Simulation summary

Task: estimate the DFT-HSE06 result for Cu2SiS3 in Cmc21.
Answer: calculated band gap 2.50 eV
Measurements on Cu2SiS3 (phase not stated) find a band gap of 2.56 eV.

Q: What does DFT-PBEsol give for TaRu3 in P63/mmc?
A: The formation energy is -0.17 eV/atom.